At the r²SCAN+rVV10 level, PbTiO3(100) [Pm-3m] on top of CdSe(100) [F-43m] shows a shortest distance across the interface of 2.18 Å.
According to r²SCAN, IrSiS in P21/c, monoclinic has a centre of the most intense infrared absorption band of 376 cm^-1, an integrated intensity of the strongest infrared absorption band of 384 km/mol, a combined IR intensity of all vibrational modes of 1324 km/mol and a highest longitudinal-optic (LO) polar mode frequency of 497 cm^-1.
At the r²SCAN level, Sc3Mg13 in Amm2, orthorhombic shows an ε2 at 3 eV excluding the intraband (Drude) term of 9.6 and an ε2 at 5 eV excluding the intraband (Drude) term of 2.4.
At the r²SCAN+rVV10 level, a (21-30)-oriented hexagonal lanthanum(III) bromide surface (top layer 2 Br, then Br and La, from the bulk band edges) shows a surface ionization potential of 7.47 eV.
According to r²SCAN, rhombohedral lanthanum gallate in R-3c, rhombohedral has a √⟨u²⟩ per Cartesian component for La at 298 K of 0.072 Å, a √⟨u²⟩ per Cartesian component for Ga at 298 K of 0.058 Å and a √⟨u²⟩ per Cartesian component for O at 298 K of 0.088 Å.
According to r²SCAN, Ba2PrSbO6 in Fm-3m, cubic has an electron density-of-states effective mass of 0.39 m_e, an effective density of states in the conduction band at 300 K of 6.1e+18 per cm³, an energy distance from the lowest conduction band to the next of 0.14 eV, an effective mass of holes of 2.5 m_e, a hole DOS effective mass of 8.1 m_e and an effective density of states in the valence band at 300 K of 5.8e+20 per cm³.
At the MACE-MPA-0 (machine-learned potential) level, SrMgTl2Cl6 in R-3, rhombohedral shows a lowest ω_opt(Γ) (< 0 if imaginary) of 29.82 cm^-1.
According to r²SCAN+rVV10, a small electron polaron in Sr5SeS4 in C2/m, monoclinic (remark: no self-trapped carrier was found) has an E_trap of 0.00 eV.